First-principles data

* ZrF4 (space group C2/c): r2SCAN 4d orbital population per Zr atom (occupied states) 1.4, zirconium 4d band centre (filled states only, valence band top at zero) -3.42 eV, 2p orbital population per F atom (occupied states) 5.5, fluorine 2p band centre (filled states only, valence band top at zero) -1.92 eV
* chalcopyrite ZnGeSb₂, conduction-band electrons: HSE06 with spin–orbit coupling thermopower at 600 K for a doping level of 1e+18 cm⁻³ -494 μV K⁻¹, thermopower at 600 K for a doping level of 1e+19 cm⁻³ -328 μV K⁻¹, thermopower at 600 K for a doping level of 1e+20 cm⁻³ -168 μV K⁻¹, thermopower at 600 K for a doping level of 1e+21 cm⁻³ -65 μV K⁻¹
* monoclinic V₂KBr₈ (space group C2/m, #12): r2SCAN+U+rVV10 principal component of the electric field gradient at the potassium site -1.28 ×10²¹ V/m², K-site field-gradient asymmetry parameter 0.20, K quadrupolar coupling constant CQ (absolute value) 1.87 MHz, position of the highest-frequency peak in the potassium NQR spectrum 0.941 MHz, principal component of the electric field gradient at the vanadium site -3.90 ×10²¹ V/m², V-site field-gradient asymmetry parameter 0.24
* triclinic CsSbO₅H₄ (space group P-1, #2): r2SCAN with spin–orbit coupling spin-orbit-induced spin splitting in the valence band 0.00 meV, valence-band spin-splitting constant 0.00 eV Å, conduction-band spin splitting 0.00 meV, SOC-induced spin-splitting parameter α (conduction band) 0.00 eV Å
* orthorhombic HgMgS₂ (space group Pmn2₁, #31): r2SCAN reciprocal of the direction-averaged inverse hole effective mass 0.944 mₑ
* monoclinic Np₂Ag₃LiS₆ (space group C2/m, #12): r2SCAN shifted to the HSE06 gap calculated blueshift of the absorption onset from the bandgap 0.04 eV, absorption threshold for vertical transitions at α = 10 μm⁻¹ 1.87 eV, linear absorption coefficient (direct transitions, 589 nm) 11 per μm, ideal solar cell efficiency η (thickness L = 0.5 μm, direct absorption) 29.4 %
* Y2CoNi2 (space group Immm): r2SCAN Bader volume averaged over Y sites 16.2 Å^3, Bader volume averaged over Co sites 18.8 Å^3, Bader volume averaged over Ni sites 19.0 Å^3
* monoclinic Y₂CaTe₄ (space group P2/m, #10): r2SCAN+rVV10 G 24.5 GPa, modulus of elasticity in tension 60.2 GPa, Poisson's coefficient ν 0.23, calculated density 5.06 g/cc, bulk modulus (K) 36.3 GPa, universal elastic anisotropy index 0.60
* tetragonal LaCuOS (001)/SiC (110) [F-43m] heterojunction: r2SCAN+rVV10 with HSE06 band edges ΔEv (LaCuOS relative to SiC) 0.27 eV, ΔEc (LaCuOS relative to SiC) 0.90 eV
* triclinic AsI₂ (space group P-1, #2): HSE06+D3(BJ) calculated electronic band gap 1.91 eV
* rhombohedral LaNa₂AtO₆ (space group R-3, #148): r2SCAN O quadrupolar coupling constant CQ (absolute value) 8.86 MHz, position of the highest-frequency peak in the oxygen NQR spectrum 2.66 MHz
* orthorhombic MoVB₃ (space group Cmcm, #63): r2SCAN ε″ (interband, 0.5 eV) 94, ε″ (interband, 0.75 eV) 69, ε″ (interband, 1 eV) 55, ε″ (interband, 1.25 eV) 39, ε″ (interband, 1.5 eV) 31, ε″ (interband, 2 eV) 22
* monoclinic GaZnBaF₇ (space group P2₁/c, #14): r2SCAN0 formation energy from the elements -3.37 eV atom⁻¹
* A-La₂O₃, N_O-N_O associate: HSE06 (remark: the host may rearrange around N_O–N_O(+8); N_O–N_O(+8) may not be converged; a level of N_O–N_O may be missing) metastable trap level Et − Ev (+8/+7) 1.24 eV, metastable trap depth Ec − Et (+8/+7) 4.07 eV
* tetragonal SnO₂ (101)/rhombohedral Sb₂Te₃ (0001) junction: r2SCAN+rVV10 work of separation 0.458 J/m^2, smallest cross-interface atomic separation 2.81 Å, interface dipole 1.03 eV
* PbTaSbO6 (space group P-31c): HSE06 calculated electronic band gap 3.00 eV
* orthorhombic ZnIr₂Mg₂ (space group Immm, #71): r2SCAN Zn quadrupolar coupling constant CQ (absolute value) 33.6 MHz, position of the highest-frequency peak in the zinc NQR spectrum 9.27 MHz
* monoclinic NbGaSrO₅ (space group C2/c, #15), valence-band holes: r2SCAN with spin–orbit coupling (PF/τ)_max (300 K) 13 ×10¹⁰ W/(m K² s), (PF/τ)_max (600 K) 21 ×10¹⁰ W/(m K² s), (PF/τ)_max (900 K) 25 ×10¹⁰ W/(m K² s)
* monoclinic GaCuRbF₆ (space group C2, #5): r2SCAN+U principal component of the electric field gradient at the rubidium site -5.32 ×10²¹ V/m², Rb-site field-gradient asymmetry parameter 0.07, Rb quadrupolar coupling constant CQ (absolute value) 17.2 MHz, position of the highest-frequency peak in the rubidium NQR spectrum 8.60 MHz, principal component of the electric field gradient at the copper site -27.0 ×10²¹ V/m², Cu-site field-gradient asymmetry parameter 0.08
* Al5Sc3 (space group Cmmm): HSE06 formation energy from the elements -0.46 eV atom⁻¹
* orthorhombic Sn₆Ag₆Y (space group Immm, #71): r2SCAN 5p orbital population per Sn atom (occupied states) 2.8, EF-referenced center of mass of the occupied Sn 5p partial DOS -3.30 eV
* trigonal Pb₃Sn₃Si₂ (space group P3m1, #156), (0001) in-plane biaxial strain of +1%: PET-OMat-S (machine-learned potential) lowest zone-centre optic mode frequency (negative when imaginary) 18.47 cm-1
* orthorhombic SnAg₄Mg (space group Cmmm, #65): r2SCAN volume per atom 18.6 Å³/atom
* MgO, H hopping between interstitial positions, rock-salt, 1- charge state: CCSD(T) embedded in RPA+ (remark: this method missed its lab check) activation energy for 3D migration 0.88 eV
* monoclinic C₁₀H₁₂I₈N₂Te (space group C2/c, #15): r2SCAN+rVV10 shifted to the HSE06 gap calculated blueshift of the absorption onset from the bandgap 0.01 eV, absorption threshold for vertical transitions at α = 10 μm⁻¹ 1.57 eV, linear absorption coefficient (direct transitions, 589 nm) 37 per μm, ideal solar cell efficiency η (thickness L = 0.5 μm, direct absorption) 31.3 %
* CaAu6Al3 (space group P1): r2SCAN ε″ (interband, 3 eV) 8.6, ε″ (interband, 5 eV) 4.7
* monoclinic WTa₄Se₁₀ (space group Cm, #8): r2SCAN+rVV10 formation energy from the elements -0.87 eV atom⁻¹
* Chevrel-phase Mo₆YbS₈: r2SCAN absolute local spin moment on Yb including SOC 0.28 μB, total spin moment M_spin with spin–orbit coupling (SOC) 0.61 μB per formula unit
* vacancy-ordered double perovskite TiRb₂Cl₆: HSE06+BSE binding energy of the lowest zero-momentum exciton 1.953 eV, EX (lowest bright state) 2.030 eV
* orthorhombic FeAg₂GeSe₄ (space group Pmn2₁, #31): r2SCAN (remark: without LO-TO splitting) highest optical phonon frequency at Γ 266 cm-1
* tetragonal Sn₂ZnBeAs₄ (space group I-4, #82), 300 K: r2SCAN κ_lat (a axis) 19 W/mK, b-axis lattice thermal conductivity 19 W/mK, lattice part of the thermal conductivity along c 17 W/mK
* hexagonal Al₃Ga₄ (space group P6₃/m, #176): r2SCAN N(EF) 0.36 per eV per atom